Simulation summary

PET-OMat-S (machine-learned potential) predicts that vacancy-ordered double perovskite cesium hexachlorostannate(IV) (Fm-3m) has a volume of the unit cell (36 atoms) of 1245 Å³. r2SCAN+rVV10 gives Cs2RbVTe3Se (Pmn2_1) a volume of the unit cell (32 atoms) of 1298 Å³.